{"formula": "BiCdO2Cl", "sg": "#166", "xc": "r2SCAN+rVV10", "volume of the unit cell (hexagonal axes, Z = 6) [Å³]": 597.3}
{"formula": "Sc2GaB3N6", "sg": "#8", "xc": "GGA-PBEsol", "unit cell volume (Z = 2) [Å³]": 241.5}
{"formula": "TiPdSi", "sg": "#189", "xc": "r2SCAN+SOC", "cell volume V [Å³]": 132.8, "number of atoms in the cell": 9}
{"formula": "MgZnO2", "sg": "#65", "xc": "DFT-LDA", "volume of the conventional unit cell (16 atoms) [Å³]": 192.8}
{"formula": "MnFe2", "sg": "#67", "xc": "GGA-PBEsol", "cell volume V (Z = 4) [Å³]": 128.9, "volume per atom [Å³]": 10.74}
{"formula": "Al3GaN4", "sg": "Pm-3m", "xc": "LAK", "unit cell volume [Å³]": 68.82, "number of formula units Z": 1}
{"formula": "hexagonal diamond Si", "xc": "PET-OMat-S (machine-learned potential)", "unit-cell volume [Å³]": 81.68, "number of atoms in the cell": 4, "volume per atom [Å³]": 20.42}
{"formula": "PbSnHf2O6", "sg": "P4/mmm", "xc": "SevenNet-l3i5 (machine-learned potential)", "unit cell volume (Z = 1) [Å³]": 143.0, "volume per atom [Å³]": 14.30}
{"formula": "TaNb3N4", "sg": "#44", "xc": "PET-MAD-S 1.6 (machine-learned potential)", "cell volume (16 atoms) [Å³]": 170.8, "volume per atom [Å³]": 10.67}
{"formula": "Sc4ZrNi2Bi", "sg": "#140", "xc": "r²SCAN", "unit cell volume [Å³]": 656.3, "number of atoms in the cell": 32}
{"formula": "Zr4Co7Ge6", "sg": "#229", "xc": "PET-OMat-S (machine-learned potential)", "volume of the unit cell [Å³]": 490.6, "number of formula units Z": 2}
{"formula": "WMoO6", "sg": "#25", "xc": "DFT-LDA", "unit-cell volume (8 atoms) [Å³]": 108.3}
{"formula": "Be2Si2Sb3P", "sg": "#5", "xc": "r2SCAN+rVV10", "unit-cell volume [Å³]": 354.9, "number of atoms in the cell": 16}
{"formula": "Ca2Pd3Ag", "sg": "#166", "xc": "HSE", "cell volume V (hexagonal axes, 18 atoms) [Å³]": 357.0}
{"formula": "CsKCoH3", "sg": "#12", "xc": "r²SCAN", "unit cell volume (Z = 12) [Å³]": 2033}
{"formula": "MoNiRu", "sg": "#63", "xc": "r²SCAN", "cell volume [Å³]": 157.4, "number of atoms in the cell": 12, "volume per atom [Å³]": 13.12}
{"formula": "Ag3Cd", "sg": "Pm-3m", "xc": "DFT-LDA", "cell volume V [Å³]": 66.53, "number of formula units Z": 1}
{"formula": "Ga5BP4Sb2", "sg": "#156", "xc": "r²SCAN", "volume of the conventional unit cell [Å³]": 257.4, "number of formula units Z": 1}
{"formula": "Ir3S8", "sg": "R-3", "xc": "r²SCAN", "unit-cell volume (hexagonal axes, Z = 3) [Å³]": 551.4}
{"formula": "Ba2In2Se5", "sg": "Pbca", "xc": "vdW-DF2", "unit cell volume [Å³]": 2487, "number of formula units Z": 8}
{"formula": "Zr4S5O3", "sg": "Pm", "xc": "SevenNet-l3i5 (machine-learned potential)", "unit cell volume (Z = 1) [Å³]": 234.1}
{"formula": "HAlO2", "sg": "#160", "xc": "r²SCAN", "unit cell volume (hexagonal axes) [Å³]": 93.76, "number of atoms in the cell": 12, "volume per atom [Å³]": 7.813}
{"formula": "rock-salt LaP", "sg": "Fm-3m", "xc": "GGA-PBEsol", "unit-cell volume [Å³]": 213.5, "number of formula units Z": 4}
{"formula": "AuCd4", "sg": "#139", "xc": "HSE12s", "remark": "doubtful: it relaxed to a cell whose proportions differ from the given one's by over 8%", "volume of the conventional unit cell (Z = 2) [Å³]": 210.6}
{"formula": "Mo2RhAl", "sg": "#123", "xc": "PET-OMat-S (machine-learned potential)", "cell volume (Z = 1) [Å³]": 59.95, "volume per atom [Å³]": 14.99}
{"formula": "NaZnCdInS4", "sg": "Cm", "xc": "MS0", "cell volume V (16 atoms) [Å³]": 390.8}
{"formula": "Ga3AsSb2", "sg": "#44", "xc": "PET-MAD-S 1.6 (machine-learned potential)", "volume of the unit cell [Å³]": 320.9, "number of formula units Z": 2}
{"formula": "CdZn3W4Se16", "sg": "P2", "xc": "GGA-PBEsol", "cell volume (24 atoms) [Å³]": 539.7}
{"formula": "CdZnSeTe", "sg": "#160", "xc": "Stillinger-Weber (force field)", "unit cell volume (hexagonal axes, 12 atoms) [Å³]": 334.0}
{"formula": "chalcopyrite AgGaS2", "xc": "GGA-PBE", "cell volume V (Z = 4) [Å³]": 353.8}
{"formula": "LaBiO2Te", "sg": "#107", "xc": "r²SCAN", "unit cell volume [Å³]": 213.2, "number of formula units Z": 2, "volume per atom [Å³]": 21.32}
{"formula": "PbCu2O2", "sg": "#15", "xc": "rVV10", "unit cell volume [Å³]": 315.4, "number of formula units Z": 4}